According to PET-OMat-S (machine-learned potential), orthorhombic V2FeRu (space group Pmma) (4 + 4 superlattice) has a ΔHf of -0.17 eV per atom. According to HSE06+D3(BJ), triclinic CH8N4O4S (space group P-1) (remark: doubtful: it includes the strain energy of another functional's geometry) has a ΔHf of -0.69 eV per atom. According to r2SCAN, tetragonal Hf2Ni3Au (space group P4mm) has a ΔHf of -0.47 eV per atom. According to r2SCAN, monoclinic NiCuSi (space group P21/m) has a ΔHf of -0.23 eV per atom. According to r2SCAN+U, tetragonal CrMoSiO6 (space group P42nm) has a ΔHf of -2.41 eV per atom. According to PET-OMat-S (machine-learned potential), orthorhombic Hf3Nb3Pt2 (space group Pmm2) has a ΔHf of -0.48 eV per atom. According to MS-PBEl, monoclinic CrV2S6 (space group C2/m) (remark: doubtful: it includes the strain energy of another functional's geometry) has a ΔHf of -0.64 eV per atom. According to r2SCAN+U, tetragonal molybdenum pentoxide (space group I-4) has a ΔHf of -1.91 eV per atom.